Calculated properties

r2SCAN predicts that β-UO2(SO4) (space group P21/c) has a bulk modulus of 27 GPa.

LDA predicts that a neutral missing silver atom in a sheet of AgBrCl (36-atom simulation cell) has a work function of 6.64 eV.

SevenNet-l3i5 (machine-learned potential) predicts that tetragonal Li4OBrI (space group I4mm, No. 107) (remark: doubtful: it relaxed to a cell whose proportions differ from the given one's by over 8%; without LO-TO splitting) has a top optical phonon of 553 cm⁻¹.

r2SCAN predicts that CaCo2Ga3 (space group Cmcm) has a density of 6.20 g/cm³.